DFT results

triclinic FeO$_7$P$_2$Zn (P$\bar{1}$) was studied in r²SCAN+U, where its net magnetic moment μ equals 0.00 Bohr magnetons per atom.

Within r²SCAN+rVV10, C10H14AgNO6S (P21) is found to have a formation energy per atom of -0.45 eV/atom.

Within r²SCAN, rhombohedral scandium carbide (Sc$_3$C) (R$\bar{3}$m) is found to have a cell volume per atom of 20.0 A^3/atom.

Within GGA-PBEsol, zirconium tin carbide MAX phase is found to have an e-ph resistivity at 300 K (I ∥ ab) of 14.87 μΩ-cm, a phonon-limited electrical resistivity ρ$_c$ at 300 K of 26.27 μΩ-cm, a λ of 0.469 and an electronic MFP λ$_e$ (T = 300 K) of 9.468 nm.

Within r²SCAN + spin-orbit coupling, rock-salt PbSe (Fm-3m) (remark: The undoped crystal's own electrons and holes change the coefficient by 10 μV/K or more up to 10¹⁸ per cm³ at 300 K, up to 10¹⁹ at 600 K and up to 10²⁰ at 900 K, and the second set's often at heavier doping and lower temperature too. Those values hang on the gap, and on giving electrons and holes the same relaxation time. r2SCAN usually makes a gap too narrow. HSE06 gives these bands a gap of 0.14 eV) is found to have a carrier concentration n = p in the undoped material at 300 K of 3.4e+17 cm^-3, a carrier concentration n = p in the undoped material at 600 K of 2.9e+18 cm^-3 and a carrier concentration n = p in the undoped material at 900 K of 1.1e+19 cm^-3.

Electron transport in tetragonal copper magnesium gallium sulfide (CuMg$_2$GaS$_4$) (I$\bar{4}$2m) was studied in r²SCAN + spin-orbit coupling, where its largest ratio of power factor to scattering time at 300 K with a thermopower of at least 100 μV/K in magnitude equals 2.0 ×10¹⁰ W/(m K² s), its largest ratio of power factor to scattering time at 600 K with a thermopower of at least 100 μV/K in magnitude equals 5.4 ×10¹⁰ W/(m K² s) and its largest ratio of power factor to scattering time at 900 K with a thermopower of at least 100 μV/K in magnitude equals 21 ×10¹⁰ W/(m K² s).

hexagonal Tc-Os compound TcOs (P$\bar{6}$m2) was studied in r²SCAN, where its closest Tc–Os contact distance equals 2.68 angstrom.

Within HSE, CdP2O6 (C2/c) is found to have a calculated bandgap energy of 6.14 eV.